[r2SCAN meta-GGA] CaRh2 (space group Fd-3m): mean Bader basin volume V_Bader of Ca = 12.6 Å³, mean Bader basin volume V_Bader of Rh = 20.1 Å³
[r2SCAN meta-GGA] Ni₃Rh₇ (space group P1̄, no. 2): mean Bader basin volume V_Bader of Ni = 10.5 Å³, mean Bader basin volume V_Bader of Rh = 14.0 Å³
[r2SCAN meta-GGA] Cu₅ZnGa₂ (space group I4/mmm, no. 139): mean Bader basin volume V_Bader of Cu = 12.2 Å³, mean Bader basin volume V_Bader of Zn = 12.0 Å³, mean Bader basin volume V_Bader of Ga = 13.2 Å³
[r2SCAN meta-GGA] Ba5V3O12F (space group P63/m): mean Bader basin volume V_Bader of Ba = 24.6 Å³, mean Bader basin volume V_Bader of V = 7.6 Å³, mean Bader basin volume V_Bader of O = 17.1 Å³, mean Bader basin volume V_Bader of F = 19.6 Å³
[r2SCAN meta-GGA] CrPaS₄ (space group C2/c, no. 15): mean Bader basin volume V_Bader of Cr = 9.7 Å³, mean Bader basin volume V_Bader of Pa = 19.0 Å³, mean Bader basin volume V_Bader of S = 27.6 Å³
[r2SCAN meta-GGA] PdAuIn₄ (space group P4/mmm, no. 123): mean Bader basin volume V_Bader of Pd = 22.2 Å³, mean Bader basin volume V_Bader of Au = 26.3 Å³, mean Bader basin volume V_Bader of In = 21.8 Å³
[r2SCAN+rVV10] PbMgCdBr₆ (space group P3̄1c, no. 163): mean Bader basin volume V_Bader of Pb = 25.5 Å³, mean Bader basin volume V_Bader of Mg = 6.0 Å³, mean Bader basin volume V_Bader of Cd = 16.9 Å³, mean Bader basin volume V_Bader of Br = 37.1 Å³
[r2SCAN+rVV10] Cs₂CaGeBr₆ (space group Fm3̄m, no. 225): mean Bader basin volume V_Bader of Cs = 40.6 Å³, mean Bader basin volume V_Bader of Ca = 13.3 Å³, mean Bader basin volume V_Bader of Ge = 16.7 Å³, mean Bader basin volume V_Bader of Br = 39.8 Å³
[r2SCAN+rVV10] Cd(C2H6OS)2(SCN)2 (space group P-1): mean Bader basin volume V_Bader of N = 19.3 Å³, mean Bader basin volume V_Bader of H = 5.9 Å³, mean Bader basin volume V_Bader of Cd = 15.1 Å³, mean Bader basin volume V_Bader of C = 10.8 Å³, mean Bader basin volume V_Bader of O = 16.4 Å³, mean Bader basin volume V_Bader of S = 23.4 Å³
[r2SCAN meta-GGA] Ti4VSiSb2 (space group I4/mcm): mean Bader basin volume V_Bader of Ti = 11.9 Å³, mean Bader basin volume V_Bader of V = 13.3 Å³, mean Bader basin volume V_Bader of Si = 19.9 Å³, mean Bader basin volume V_Bader of Sb = 27.3 Å³
[r2SCAN meta-GGA] Sr₂Ca₇ (space group P3̄1m, no. 162): mean Bader basin volume V_Bader of Sr = 35.2 Å³, mean Bader basin volume V_Bader of Ca = 49.0 Å³
[r2SCAN meta-GGA] Sc₂RuGa₂ (space group C2/m, no. 12): mean Bader basin volume V_Bader of Sc = 11.8 Å³, mean Bader basin volume V_Bader of Ru = 23.6 Å³, mean Bader basin volume V_Bader of Ga = 21.5 Å³